1. Mo3Fe2CoB3 (space group Amm2): MACE-MPA-0 (machine-learned potential) volume of the conventional unit cell 183.4 Å³, number of atoms in the cell 18, volume per atom 10.19 Å³
2. CuAu-ordered CuAlSe2 (space group P-4m2): r²SCAN+D3(BJ)-ATM cell volume 85.64 Å³, number of atoms in the cell 4, volume per atom 21.41 Å³
3. In3Ga2As4Sb (space group R3m): r2SCAN volume of the unit cell (hexagonal axes) 824.5 Å³, number of formula units Z 3
4. Cd4SeSPo2 (space group I-4): HSE06 volume of the conventional unit cell 517.6 Å³, number of atoms in the cell 16
5. TmNiSn (space group Pnma): r²SCAN+rVV10 unit-cell volume 230.5 Å³, number of atoms in the cell 12
6. Na2YSe2F (space group Cmmm): RPBE unit-cell volume 303.3 Å³, number of atoms in the cell 12
7. Fe3Co2Ni5 (space group P3m1): PBEsol unit cell volume 105.6 Å³, number of atoms in the cell 10
8. Pb2SnNb3O9 (space group Cmmm): PET-OMAD-S (machine-learned potential) unit-cell volume 395.3 Å³, number of atoms in the cell 30
9. SnGeSSe3 (space group P21/m): HSE06+D3 cell volume V (12 atoms) 291.1 Å³, volume per atom 24.26 Å³
10. PdAu2In (space group Fm-3m): HSE06 volume of the unit cell (16 atoms) 280.9 Å³
11. MgHg2S3 (space group P-3m1): SCAN+rVV10 unit-cell volume (6 atoms) 118.6 Å³
12. Sn3HgS4 (space group P-43m): HSE06 cell volume (Z = 1) 256.6 Å³
13. cadmium tin diphosphide chalcopyrite: r2SCAN unit cell volume 408.3 Å³, number of atoms in the cell 16
14. YAl5N6 (space group C2/m): PBE conventional cell volume 231.0 Å³, number of atoms in the cell 24
15. caesium chloride (space group P-6m2): r²SCAN+rVV10 unit cell volume (Z = 9) 745.7 Å³, volume per atom 41.43 Å³
16. Ba12Au6Sb (space group Im-3): r2SCAN conventional cell volume (38 atoms) 1550 Å³, volume per atom 40.78 Å³
17. Sn3Ge2Br8 (space group R-3m): r²SCAN+rVV10 unit-cell volume (hexagonal axes) 1277 Å³, number of formula units Z 3, volume per atom 32.74 Å³
18. CdZn2Se3 (space group Cc): Stillinger-Weber (force field) unit-cell volume (24 atoms) 583.3 Å³, volume per atom 24.31 Å³
19. HfZrN (space group Cmmm): PBE volume of the unit cell 190.2 Å³, number of atoms in the cell 12, volume per atom 15.85 Å³
20. Cr3N2 (space group I4/mmm): r2SCAN cell volume (10 atoms) 99.50 Å³
21. Co3PtCu (space group R3m): EAM (force field) volume of the conventional unit cell (hexagonal axes) 181.2 Å³, number of formula units Z 3, volume per atom 12.08 Å³
22. MgFe2SnS6 (space group P-3m1): r2SCAN unit cell volume 219.1 Å³, number of formula units Z 1
23. Pt3RhTe8 (space group C2/m): r²SCAN+rVV10 cell volume V 595.0 Å³, number of formula units Z 2
24. YAl7N8 (space group Cmmm): PBEsol volume of the unit cell (Z = 2) 292.2 Å³, volume per atom 9.130 Å³